formula & space group & functional & result \\
\hline
Cu$_2$Hg$_2$Mg$_3$P$_4$ & P-3m1, trigonal & GGA-PBEsol & conventional cell volume (Z = 1) 191.8 Å³ \\
K2PaTeO6 & P4mm & r²SCAN & conventional cell volume 152.4 Å³; number of formula units Z 1; volume per atom 15.24 Å³ \\
HfIrNbTa & F-43m, cubic & r²SCAN+SOC & conventional cell volume 276.2 Å³; number of formula units Z 4 \\
GeSb$_2$Se$_7$ & P-1, triclinic & r²SCAN+rVV10 & conventional cell volume 1164 Å³; number of atoms in the cell 40; volume per atom 29.10 Å³ \\
ZrNb3C & Pnma & DFT-LDA & conventional cell volume 308.6 Å³; number of atoms in the cell 20 \\
BCZr$_2$ & R-3m, rhombohedral & PET-OMat-S (machine-learned potential) & conventional cell volume (hexagonal axes, Z = 3) 166.0 Å³ \\
Ba$_2$Ca$_7$SrZn$_2$ & I4mm, tetragonal & HSE & conventional cell volume 1002 Å³; number of formula units Z 2 \\
SiTa$_2$ & I4/mcm, tetragonal & r²SCAN & conventional cell volume 192.1 Å³; number of atoms in the cell 12 \\
Al$_2$N$_2$O$_3$SiSr & P2$_1$2$_1$2$_1$, orthorhombic & r²SCAN & conventional cell volume (Z = 4) 450.0 Å³ \\
SnZnO2 & P3m1 & GGA-PBEsol & conventional cell volume (4 atoms) 60.31 Å³; volume per atom 15.08 Å³ \\
HfO$_6$Zr$_2$ & P-3m1, trigonal & MACE-MPA-0 (machine-learned potential) & conventional cell volume 101.3 Å³; number of formula units Z 1 \\
ordered Cs$_{0.5}$Rb$_{1.5}$Te$_{0.25}$Se$_{0.75}$ & Fmm2, orthorhombic & N12 & conventional cell volume 2266 Å³; number of atoms in the cell 48 \\
Ag$_2$KO$_4$Rb & Amm2, orthorhombic & GGA-PBEsol & conventional cell volume 319.9 Å³; number of formula units Z 2; volume per atom 19.99 Å³ \\
Sr3SiO5 & P4/ncc & HSE & conventional cell volume 532.1 Å³; number of atoms in the cell 36; volume per atom 14.78 Å³ \\
Hf2Si3C3Sn2 & R3m & MACE-MPA-0 (machine-learned potential) & conventional cell volume (hexagonal axes) 492.5 Å³; number of formula units Z 3; volume per atom 16.42 Å³ \\
Ag$_4$CuPt & C2/m, monoclinic & GGA-PBEsol & conventional cell volume 185.6 Å³; number of atoms in the cell 12 \\
Cd4Zn2Se2TeS3 & P1 & r²SCAN & conventional cell volume 309.9 Å³; number of formula units Z 1 \\
AgCu2Sn & F-43m & GGA-PBEsol & conventional cell volume 248.6 Å³; number of formula units Z 4 \\
Mg$_3$Pd$_4$Sn$_2$ & P-3m1, trigonal & r²SCAN & conventional cell volume (9 atoms) 153.8 Å³ \\
C$_3$TiVW & P3m1, trigonal & r²SCAN & conventional cell volume 58.75 Å³; number of atoms in the cell 6 \\
Ti5SnC6 & C2/m & r²SCAN & conventional cell volume (24 atoms) 256.0 Å³ \\
Br$_{16}$Ca$_5$Pb$_2$Sn & Cm, monoclinic & HSEsol & conventional cell volume (48 atoms) 1697 Å³ \\
CaMg5Sb4 & P-3m1 & MS1 & conventional cell volume 276.2 Å³; number of atoms in the cell 10 \\
Al$_8$Fe$_4$Sc & I4/mmm, tetragonal & r²SCAN & conventional cell volume 368.4 Å³; number of formula units Z 2 \\
Ba2InTaS6 & P21/c & r²SCAN+rVV10 & conventional cell volume (Z = 2) 483.4 Å³ \\
double perovskite Ba$_2$CaO$_6$Os & - & MACE-MPA-0 (machine-learned potential) & conventional cell volume (Z = 4) 606.0 Å³; volume per atom 15.15 Å³ \\
C18H12Br4 & P-1 & r²SCAN+D3(BJ) & conventional cell volume (Z = 1) 429.6 Å³ \\
AgCo$_4$Nb & F-43m, cubic & GGA-PBEsol & conventional cell volume (24 atoms) 292.6 Å³; volume per atom 12.19 Å³ \\
Ba2ZnSeO6 & Fm-3m & r²SCAN & conventional cell volume (40 atoms) 507.9 Å³ \\
TiBeSi & P63/mmc & r²SCAN & conventional cell volume (6 atoms) 75.42 Å³ \\
Ni$_3$Si$_4$W & R3, rhombohedral & r²SCAN & conventional cell volume (hexagonal axes) 290.9 Å³; number of formula units Z 3; volume per atom 12.12 Å³ \\
BaV2O5(SeO3) & Pnma & GGA-PBEsol & conventional cell volume (48 atoms) 669.6 Å³ \\